DFT results

TlMg3In5Te12 (I-4), interstitial Ag; r²SCAN+rVV10; relaxation volume of one Ag interstitial: 20.6 Å3; ΔM_tot of the cell on adding one Ag atom: 0.00 μ_B
orthorhombic strontium aluminum antimonide (Sr3AlSb3) (Cmce), point defect Sb_Al; r²SCAN+rVV10 with HSE06 band edges; (+2/+1) thermodynamic transition level above the valence band edge: 0.07 eV; (+2/+1) thermodynamic transition level below the conduction band edge: 0.96 eV; (+1/0) thermodynamic transition level above the valence band edge: 0.36 eV; (+1/0) thermodynamic transition level below the conduction band edge: 0.67 eV; (0/−1) thermodynamic transition level above the valence band edge: 0.89 eV; (0/−1) thermodynamic transition level below the conduction band edge: 0.13 eV
tetragonal yttrium gold zinc silicide (Y2Au4ZnSi3) (P-4m2); r²SCAN (remark: metallic, and in good metals electrons carry most of the heat); B/G: 3.00; longitudinal speed of sound: 4.24 km/s; transverse speed of sound: 2.03 km/s; average sound velocity: 2.29 km/s; θ_Debye: 257 K; minimum lattice thermal conductivity: 0.66 W/m-K
tetragonal intermetallic HfPd5Zn (P4/mmm); r²SCAN; Zn quadrupolar coupling constant C_Q (absolute value): 4.62 MHz; frequency of the uppermost Zn NQR line: 1.38 MHz
hexagonal lanthanum cerium copper germanide (LaCeCu2Ge2) (P-6m2), keeping the LaCeCu2Si2 lattice; HSE; density of states N(E) averaged over approximately E_F ± 0.4 eV: 0.278 states/eV per atom; spin polarization ratio near the Fermi energy: 13.27 %; highest spin magnetic moment among all atomic sites: 0.999 μ_B
NaAg2AuCl8 (P2/m); r²SCAN+rVV10 shifted to the HSE06 gap; refractive index for 589 nm light polarised parallel to the b-axis: 1.70; refractive index at 589 nm approximately along c*: 2.09; refractive index n at 8° from [100] (λ = 589 nm): 2.38
rhombohedral cadmium chromium aluminum oxide (Cd2CrAl3O8) (R-3m), [11-20]–[0001] shear strain: +2.25%; HSE; theoretical band-gap energy: 4.1 eV
orthorhombic copper niobium sulfide (CuNbS3) (Pnma); r²SCAN; hole Fröhlich coupling constant: 0.872; h⁺ polaron binding energy: 26 meV; effective mass of the hole polaron: 1.2 m_e; average LO phonon energy: 29 meV
trigonal intermetallic AuCo5Sn6 (P-3m1); LDA (remark: doubtful); mean atomic volume: 17 Å^3/atom
La3Cu4Ga2 (C2/m); r²SCAN; volume-normalized absorption cross section of a small nanosphere in water (400–700 nm): 22 μm²/μm³; volume-normalized absorption cross section of a small nanosphere in water (700–1350 nm): 4.7 μm²/μm³
monoclinic Cr4Cu8Ge3O16 (P2/m); r²SCAN+U; volumetric mass density: 5.80 g/cc; formation energy with respect to competing phases: 29 meV/atom
monoclinic magnesium manganese oxide (Mg2Mn3O8) (C2/m); r²SCAN+U; Néel temperature: 28 K; molecular-field ordering temperature: 77 K; Curie-Weiss temperature θ_CW: 51 K; energy span of the magnon dispersion: 21 meV; maximum spin-wave velocity: 1.3 km/s
OsAl2(001) covered by TiW(100) [bcc (100)]; r²SCAN+rVV10; smallest cross-interface atomic separation: 2.76 Å; dipole potential step across the interface: 0.33 eV
amorphous Ta2Zr2O9/4H-SiC; r²SCAN with hybrid band edges (remark: a learned potential made the glass); ΔE_v (hole barrier): 2.094 eV
monoclinic rubidium beryllium fluoride (RbBe2F5) (C2); r²SCAN; E_above_hull: 0.0 meV/atom; cohesive energy (E_coh): 5.03 eV/atom; volumetric mass density: 2.93 g/cc
tetragonal ThCs2Br5Cl (I4mm); r²SCAN+rVV10; E_above_hull: 10 meV/atom; cohesive energy (E_coh): 4.01 eV/atom; volumetric mass density: 4.60 g/cc; ΔH_f (incl. SOC): -2.157 eV/atom
rhombohedral ZnSrSi2O6 (R-3), keeping the SrZnC2O6 lattice; HSE; theoretical minimum vertical band gap: 6.393 eV; harmonic mean of the directional hole effective masses: 1.765 m_e
BaAuAl (P213); r²SCAN; principal component of the electric field gradient at the barium site: -3.58 ×10²¹ V/m²; EFG asymmetry parameter η at the Ba site: 0.00; Ba quadrupolar coupling constant C_Q (absolute value): 20.4 MHz; frequency of the uppermost Ba NQR line: 10.2 MHz; principal component of the electric field gradient at the aluminum site: 3.50 ×10²¹ V/m²; EFG asymmetry parameter η at the Al site: 0.00
HfTe3 (P21/m); r²SCAN+rVV10; phonon cut-off frequency ν_max: 195 cm^-1; centroid of the phonon DOS: 107 cm^-1; Debye temperature from the mean phonon frequency: 206 K; max. phononic bandgap width: 0 cm^-1; zero-point energy: 20.0 meV/atom; specific heat at constant volume at 298 K: 0.173 J/(g K)
ZrGe (Pnma), at 8 GPa; optB86b-vdW; theoretical band-gap energy: 0.0 eV [experiment: ZrGe (Pnma) at ambient pressure: band gap = 0 eV (metallic, no gap)]
tetragonal La5PSe4 (I4/mmm); r²SCAN+rVV10; bulk elastic modulus: 76 GPa
orthorhombic calcium magnesium tin oxide (CaMgSnO4) (Imma); r²SCAN; electron DOS effective mass: 0.37 m_e; effective density of states at the conduction band edge at 300 K: 5.5e+18 cm^-3; ΔE to next CB: 2.42 eV; hole effective mass: 2.7 m_e; m_h* (DOS): 3.0 m_e; effective DOS N_v (T = 300 K): 1.3e+20 cm^-3
rhombohedral intermetallic Zr2RhZn16 (R3m); r²SCAN; shear modulus: 61.1 GPa; E-modulus: 156 GPa; lateral contraction ratio ν: 0.28; volumetric mass density: 7.94 g/cc; K: 116 GPa; elastic anisotropy index Aᵁ: 0.04
rocksalt LuTe (Fm-3m); r²SCAN; shear modulus: 21.5 GPa; E-modulus: 59 GPa
tetragonal intermetallic CaScMg (P4/nmm); r²SCAN; bulk elastic modulus: 32 GPa
orthorhombic intermetallic La3Pd4Ga4 (Immm); PET-MAD-S 1.6 (machine-learned potential) (remark: doubtful: it relaxed to a cell whose proportions differ from the given one's by over 8%); mean atomic volume: 22 Å^3/atom
glassy Ge36S64; r²SCAN+rVV10 (remark: a learned potential made the glass); harmonic lattice specific heat C_V at 500 K: 0.510 J/(g K); harmonic lattice specific heat C_V at 600 K: 0.518 J/(g K)
tetragonal barium magnesium indium germanide (Ba2MgIn3Ge4) (P-4m2); r²SCAN; principal component of the electric field gradient at the barium site: -1.17 ×10²¹ V/m²; EFG asymmetry parameter η at the Ba site: 0.98; Ba quadrupolar coupling constant C_Q (absolute value): 6.67 MHz; frequency of the uppermost Ba NQR line: 3.83 MHz; principal component of the electric field gradient at the magnesium site: 0.10 ×10²¹ V/m²; EFG asymmetry parameter η at the Mg site: 0.00
HfMn7Co16Si8 (Fm-3m), (100) surface; r²SCAN; surface energy γ: 2.6 J/m2
orthorhombic potassium thallium niobium oxide (KTl2NbO4) (Pmn2_1); r²SCAN+rVV10; K 3p electron count per atom (filled states): 5.9; barycentre of the filled part of the K 3p band referenced to the valence band edge E_v: -12.38 eV; Tl 6s electron count per atom (filled states): 1.7; barycentre of the filled part of the Tl 6s band referenced to the valence band edge E_v: -3.60 eV; Tl 6p electron count per atom (filled states): 0.7; barycentre of the filled part of the Tl 6p band referenced to the valence band edge E_v: -2.63 eV
cubic ZrBaO3, under uniaxial strain of -2% in the [001] direction; GW (G0W0 from HSE06); theoretical band-gap energy: 5.1 eV [experiment: unstrained ZrBaO3 (cubic perovskite, Pm-3m): band gap = 5.3 eV]
sarcopside-type Fe3P2O8; r²SCAN+U; mean force-constant self-term for Fe: 156 N/m; mean force-constant self-term for P: 985 N/m; mean force-constant self-term for O: 330 N/m